Calculated properties

At the PBEsol level, 1T-PdTe2 shows a cell volume of 71.74 Å³, a number of atoms in the cell of 3 and a volume per atom of 23.91 Å³.

According to r²SCAN, tetragonal Hf2CN (space group P4/mmm, No. 123) has a cell volume of 47.79 Å³ and a number of atoms in the cell of 4.

At the MS2 level, MoC (space group P63/mmc) shows a cell volume (Z = 2) of 47.48 Å³ and a volume per atom of 11.87 Å³.

According to r²SCAN, cubic ZrIrBi (space group F-43m, No. 216) has a cell volume (12 atoms) of 267.5 Å³ and a volume per atom of 22.29 Å³.

According to mBEEF, cubic NiMgAs (space group F-43m, No. 216) has a cell volume (Z = 4) of 186.0 Å³.

According to PBE, AlB2-type BaGa2 (space group P6/mmm) has a cell volume of 88.38 Å³ and a number of formula units Z of 1.

According to r²SCAN, NdFe4P12 (space group Im-3) has a cell volume of 472.3 Å³ and a number of atoms in the cell of 34.

According to PBE, orthorhombic BaSrNi4 (space group Pnma, No. 62) has a cell volume of 427.4 Å³ and a number of atoms in the cell of 24.

According to r²SCAN, CuAu-ordered CuInS2 (space group P-4m2) has a cell volume of 84.88 Å³ and a number of formula units Z of 1.

At the PBEsol level, orthorhombic Ba2PbF6 (space group Immm, No. 71) shows a cell volume (Z = 2) of 333.3 Å³ and a volume per atom of 18.52 Å³.

At the CHGNet 0.3.0 (machine-learned potential) level, Pb2WReO6 (space group Fm-3m) shows a cell volume of 548.2 Å³ and a number of atoms in the cell of 40.

According to MACE-MPA-0 (machine-learned potential), fluorite-type NbH2 (space group Fm-3m, No. 225) has a cell volume (Z = 4) of 94.37 Å³.

At the r²SCAN level, tetragonal CaBiSiS4 (space group P4/nnc, No. 126) shows a cell volume (28 atoms) of 805.8 Å³ and a volume per atom of 28.78 Å³.

According to r²SCAN, tetragonal CaIr4Ge6 (space group I-42m, No. 121) has a cell volume (22 atoms) of 390.7 Å³ and a volume per atom of 17.76 Å³.

According to r²SCAN, triclinic CuZn3InS5 (space group P1, No. 1) has a cell volume (Z = 1) of 202.0 Å³.

At the r²SCAN level, cubic Sr3Au4Al4 (space group I-43m, No. 217) shows a cell volume (Z = 2) of 515.7 Å³.